r2SCAN meta-GGA gives cubic NiCu3 in Pm-3m, #221 a unit cell volume of 44.67 Å³ and a number of atoms in the cell of 4. MACE-MPA-0 (machine-learned potential) gives trigonal RuCo2Si6 in P-3m1, #164 a unit cell volume (9 atoms) of 123.2 Å³. DFT (PBEsol) predicts that Ti3CuZn2 in P4/mmm has a unit cell volume of 86.97 Å³, a number of formula units Z of 1 and a volume per atom of 14.50 Å³. PET-OMat-S (machine-learned potential) gives CuIr in P4/mmm a unit cell volume (2 atoms) of 26.72 Å³. r²SCAN+D3(BJ) gives nantokite (CuCl) a unit cell volume (Z = 4) of 151.8 Å³. r2SCAN meta-GGA gives orthorhombic Hf8Co3Cu in C222, #21 a unit cell volume of 428.6 Å³ and a number of atoms in the cell of 24. PET-MAD-S 1.6 (machine-learned potential) predicts that HfRu2Sb2 in I4/mmm has a unit cell volume (10 atoms) of 197.8 Å³. r2SCAN meta-GGA gives tetragonal Ti2In in I4/mmm, #139 a unit cell volume (6 atoms) of 110.2 Å³. DFT (PBEsol) predicts that cubic NaCaCdBi in F-43m, #216 has a unit cell volume (Z = 4) of 438.3 Å³. vdW-DF predicts that Sr2MnO4 in I4/mmm has a unit cell volume (Z = 2) of 190.2 Å³. r2SCAN meta-GGA predicts that rhombohedral CrFe5Ni in R3m, #160 (remark: doubtful) has a unit cell volume (hexagonal axes, 21 atoms) of 249.5 Å³ and a volume per atom of 11.88 Å³. SevenNet-l3i5 (machine-learned potential) gives hexagonal Cu3Zn in P6_3/mmc, #194 a unit cell volume of 98.32 Å³, a number of formula units Z of 2 and a volume per atom of 12.29 Å³. r2SCAN meta-GGA gives tetragonal PtPdAgAl in P4mm, #99 a unit cell volume (Z = 1) of 60.53 Å³. PET-MAD-S 1.6 (machine-learned potential) predicts that Al3B5Ge in Amm2 has a unit cell volume of 179.1 Å³ and a number of formula units Z of 2. r²SCAN+U predicts that monoclinic Fe6O(PO4)4(OH)2·H2O in C2, #5 has a unit cell volume of 720.1 Å³ and a number of atoms in the cell of 68. r²SCAN+rVV10 predicts that triclinic C22H24N4NiO8 in P-1, #2 has a unit cell volume (59 atoms) of 539.9 Å³. r²SCAN+D3(BJ) gives TiNbVW in F-43m a unit cell volume of 249.9 Å³ and a number of atoms in the cell of 16. revPBE predicts that tetragonal BaC2 has a unit cell volume of 144.2 Å³ and a number of formula units Z of 2. DFT (PBEsol) gives monoclinic LaPtAu2 in C2/c, #15 a unit cell volume (Z = 4) of 334.5 Å³ and a volume per atom of 20.90 Å³. PET-MAD-S 1.6 (machine-learned potential) predicts that monoclinic Tl5Br4I in C2/m, #12 has a unit cell volume of 766.4 Å³ and a number of formula units Z of 2. DFT (PBEsol) predicts that antifluorite Mg2Sn in Fm-3m has a unit cell volume (Z = 4) of 306.8 Å³ and a volume per atom of 25.56 Å³. r2SCAN meta-GGA gives monoclinic Ca2YNi4Ga2 in C2/m, #12 a unit cell volume of 323.8 Å³ and a number of formula units Z of 2. MACE-MPA-0 (machine-learned potential) predicts that trigonal Rb3BrI2 in P-3m1, #164 has a unit cell volume of 290.8 Å³ and a number of formula units Z of 1. DFT (PBE) predicts that tetragonal MnNiAl2 in P4/mmm, #123 has a unit cell volume (Z = 1) of 50.37 Å³. r2SCAN meta-GGA predicts that triclinic BaReOs3Si4 in P1, #1 has a unit cell volume of 161.7 Å³, a number of atoms in the cell of 9 and a volume per atom of 17.97 Å³. r²SCAN+rVV10 predicts that tetragonal TiNiGe2 in P4/nmm, #129 has a unit cell volume (Z = 2) of 114.6 Å³. r2SCAN meta-GGA gives orthorhombic BaSr3Ag in Amm2, #38 a unit cell volume of 494.7 Å³ and a number of atoms in the cell of 10. DFT (PBEsol) predicts that Zn2SSe in P3m1 has a unit cell volume of 82.93 Å³ and a number of formula units Z of 1. DFT (PBE) predicts that NiAs-type CrTe has a unit cell volume (Z = 2) of 92.88 Å³. DFT-LDA gives 24R-SiC in R3m, #160 a unit cell volume (hexagonal axes) of 492.9 Å³, a number of atoms in the cell of 48 and a volume per atom of 10.27 Å³. vdW-DF-cx gives rock-salt SnS in Fm-3m, #225 a unit cell volume of 191.6 Å³ and a number of formula units Z of 4. DFT (PBEsol) gives cubic BAs in F-43m, #216 a unit cell volume of 108.4 Å³ and a number of atoms in the cell of 8.